{"compound": "hcp Cu", "method": "r2SCAN", "imaginary part of the interband dielectric function at 0.5 eV": 0.06, "imaginary part of the interband dielectric function at 0.75 eV": 0.19, "imaginary part of the interband dielectric function at 1 eV": 0.58, "imaginary part of the interband dielectric function at 1.25 eV": 1.3, "imaginary part of the interband dielectric function at 1.5 eV": 3.1, "imaginary part of the interband dielectric function at 2 eV": 13}
{"compound": "Ta3CuAl2C", "space_group": "Fd-3m, no. 227", "method": "r2SCAN", "imaginary part of the interband dielectric function at 3 eV": 14, "imaginary part of the interband dielectric function at 5 eV": 11}
{"compound": "Y2Bi", "space_group": "P4/nmm, no. 129", "method": "r²SCAN+rVV10", "imaginary part of the interband dielectric function at 0.5 eV": 15, "imaginary part of the interband dielectric function at 0.75 eV": 21, "imaginary part of the interband dielectric function at 1 eV": 20, "imaginary part of the interband dielectric function at 1.25 eV": 17, "imaginary part of the interband dielectric function at 1.5 eV": 15, "imaginary part of the interband dielectric function at 2 eV": 10}
{"compound": "ZrRu3C", "space_group": "Pm-3m", "method": "r2SCAN", "imaginary part of the interband dielectric function at 3 eV": 42, "imaginary part of the interband dielectric function at 5 eV": 12}
{"compound": "BaSrAg2", "space_group": "Amm2", "method": "r2SCAN", "imaginary part of the interband dielectric function at 3 eV": 4.1, "imaginary part of the interband dielectric function at 5 eV": 2.9}
{"compound": "Ta4AlB", "space_group": "P4/mcc, no. 124", "method": "r2SCAN", "imaginary part of the interband dielectric function at 3 eV": 18, "imaginary part of the interband dielectric function at 5 eV": 9.9}
{"compound": "Sr2MgPt4Zn3", "space_group": "P-4m2, no. 115", "method": "r2SCAN", "imaginary part of the interband dielectric function at 3 eV": 9.5, "imaginary part of the interband dielectric function at 5 eV": 4.7}
{"compound": "Y2SnP", "space_group": "R-3m, no. 166", "method": "r²SCAN+rVV10", "imaginary part of the interband dielectric function at 0.5 eV": 9.6, "imaginary part of the interband dielectric function at 0.75 eV": 25, "imaginary part of the interband dielectric function at 1 eV": 28, "imaginary part of the interband dielectric function at 1.25 eV": 28, "imaginary part of the interband dielectric function at 1.5 eV": 15, "imaginary part of the interband dielectric function at 2 eV": 11}
{"compound": "RuRh5Ga6", "space_group": "Immm, no. 71", "method": "r2SCAN", "imaginary part of the interband dielectric function at 3 eV": 13, "imaginary part of the interband dielectric function at 5 eV": 4.6}
{"compound": "Ti5Si2C3", "space_group": "R-3m, no. 166", "method": "r2SCAN", "imaginary part of the interband dielectric function at 0.5 eV": 44, "imaginary part of the interband dielectric function at 0.75 eV": 18, "imaginary part of the interband dielectric function at 1 eV": 20, "imaginary part of the interband dielectric function at 1.25 eV": 24, "imaginary part of the interband dielectric function at 1.5 eV": 24, "imaginary part of the interband dielectric function at 2 eV": 19}
{"compound": "AgAuGa", "space_group": "P-6m2, no. 187", "method": "r2SCAN", "imaginary part of the interband dielectric function at 3 eV": 9.1, "imaginary part of the interband dielectric function at 5 eV": 4.0}
{"compound": "Ca2Pd4GeP3", "space_group": "P-4m2, no. 115", "method": "r2SCAN", "imaginary part of the interband dielectric function at 0.5 eV": 59, "imaginary part of the interband dielectric function at 0.75 eV": 39, "imaginary part of the interband dielectric function at 1 eV": 29, "imaginary part of the interband dielectric function at 1.25 eV": 23, "imaginary part of the interband dielectric function at 1.5 eV": 20, "imaginary part of the interband dielectric function at 2 eV": 10}